Computed values

S2Zr [P21/c, monoclinic]
functional: PBEsol
cell volume (Z = 4): 238.5 Å³

PdCl2 [C2/m]
functional: r²SCAN+rVV10
unit cell volume: 137.4 Å³
number of atoms in the cell: 6
volume per atom: 22.90 Å³

AlNbZn2 [P4/mmm, tetragonal]
functional: SevenNet-l3i5 (machine-learned potential)
volume of the conventional unit cell (4 atoms): 62.08 Å³

AlLiS2 [P-3m1, trigonal]
functional: r²SCAN+D3(BJ)
unit-cell volume (4 atoms): 62.55 Å³
volume per atom: 15.64 Å³

Mn6N2SnZn [P4/mmm, tetragonal]
functional: PET-OMat-S (machine-learned potential)
unit cell volume (Z = 1): 116.3 Å³

AuLiSb [P4/nmm, tetragonal]
functional: PBEsol
unit cell volume: 131.1 Å³
number of atoms in the cell: 6

Ba16Ga6O [C2, monoclinic]
functional: r²SCAN
volume of the unit cell (Z = 2): 1951 Å³
volume per atom: 42.41 Å³

hexagonal WO3 [P6/mmm]
functional: PBE
volume of the unit cell: 183.5 Å³
number of atoms in the cell: 12

reidite (ZrSiO4) [I41/a]
functional: rigid-ion Morse (force field)
unit cell volume (Z = 4): 238.5 Å³
volume per atom: 9.936 Å³

PbV5Ge6 [P3m1]
functional: PBE
remark: doubtful: the cell's symmetry or starting geometry may have kept it from a lower structure
unit cell volume (Z = 1): 260.1 Å³

Mg3ZnSe4 [R-3m]
functional: PBEsol
cell volume (hexagonal axes): 474.2 Å³
number of formula units Z: 3
volume per atom: 19.76 Å³

1T-PdTe2
functional: vdW-DF3-opt2
volume of the unit cell: 73.80 Å³
number of formula units Z: 1
volume per atom: 24.60 Å³

KSTl [P3m1, trigonal]
functional: r²SCAN
unit-cell volume: 95.97 Å³
number of formula units Z: 1

AuSiP [Cc]
functional: r²SCAN+D4
unit cell volume (12 atoms): 224.2 Å³

In9SiV3 [P63/mmc, hexagonal]
functional: PBE
conventional cell volume: 543.9 Å³
number of atoms in the cell: 26
volume per atom: 20.92 Å³

Tl3VO4 [R3m]
functional: PBE
unit cell volume (hexagonal axes): 505.4 Å³
number of atoms in the cell: 24